Computed values

formula & space group & theory & result \\
\hline
YSc4N5 & R-3m, rhombohedral & PBE & cell volume V (hexagonal axes) 364.7 Å³; number of formula units Z 3 \\
HfMoN & P3m1 & SevenNet-l3i5 (machine-learned potential) & unit cell volume (3 atoms) 40.45 Å³ \\